Formula	Symmetry	Theory	Result
Ir4SbAs3Se4	R3	r²SCAN	formation enthalpy -0.57 eV/atom
Tl2PbMnBr6	R-3	r2SCAN+U+rVV10	magnitude of the Mn spin magnetic moment with spin-orbit coupling 4.53 μB